Calculated properties

r2SCAN+rVV10 run on Co(0001) on B-ended VB2(0001) (aluminium diboride structure) finished: spacing = 1.68 Å
r2SCAN run on Cs₂C₃HO₃N₃·2H₂O (Imm2, #44) finished: field gradient Vzz (Cs) = 2.88 ×10²¹ V/m², field gradient's asymmetry (Cs) = 0.52, quadrupole coupling size (Cs) = 0.239 MHz, highest NQR line (Cs) = 0.050 MHz
r2SCAN run on FePSe (P21/c) finished: energy of formation = -0.27 eV per atom
PET-MAD-S 1.6 (machine-learned potential) run on La₂AgAuO₄ (P1̄, #2), +1% axial strain in the [010] direction finished: energy relative to the unstrained cell = 0.403 meV/atom, uniaxial stress, positive in tension = 0.729 GPa
r2SCAN+rVV10 run on CaZrBi (I4/mmm, #139) finished: states at the Fermi level per eV per atom of its element (Ca 3d) = 0.37, states at the Fermi level per eV per atom of its element (Zr 4d) = 1.34, states at the Fermi level per eV per atom of its element (Bi 6s) = 0.009, states at the Fermi level per eV per atom of its element (Bi 6p) = 0.096
r2SCAN+rVV10 shifted to the HSE06 gap run on Cs5HBr4 (I4/mmm) finished: refractive index at 589 nm (across c) = 1.66, refractive index at 589 nm (along c) = 1.65
HSE06 run on NaBO₂ (Cmc2₁, #36), +1.5% axial strain in the [010] direction finished: lowest optical phonon at the zone centre (negative if imaginary) = 66.76 cm⁻¹
r2SCAN run on ScHfRuZn (P4mm) finished: colour CIELAB (L*) = 78, colour CIELAB (a*) = -1, colour CIELAB (b*) = 6, colour CIELAB (C*) = 6